Simulation summary

CuCrO4 (space group Cmcm), uniaxial strain ∥ [100]: -0.8% by DFT-r2SCAN => mean nearest-neighbor separation 1.710 Å, d_min(O–first shell) 1.642 Å, maximum distance from O to its first-shell neighbors 1.697 Å, mean lateral strain ε_lat 0.343 %
TaMoNiAl (space group F-43m), (110) slab, 8.7-Å-thick slab by DFT-r2SCAN => mean nearest-neighbor separation 2.567 Å, film thickness t from the outermost nuclear positions 6.717 Å, separation of the closest pair of atoms 2.491 Å
Hf2N2Se (space group Immm), at the lattice parameters of Hf2N2S by DFT-HSE06 => mean nearest-neighbor separation 2.212 Å, ⟨d⟩ from the Se site to its 4 NNs 2.677 Å
Rb2Au2SeS5 (space group C2), at the lattice parameters of K2Au2SeS5 by DFT-HSE06 => mean nearest-neighbor separation 2.400 Å, mean first-shell distance at the Rb site 3.471 Å